DFT results

HSE gives the (101) surface of SrMnSbF in P4/nmm (ending in Sb over MnF, from the bulk band edges) a surface ionization potential of 4.94 eV.